Calculated properties

According to G₀W₀@r2SCAN, before the exciton, monoclinic scandium oxyfluoride has a calculated G₀W₀ quasiparticle gap (excitonic effects neglected) of 7.45 eV.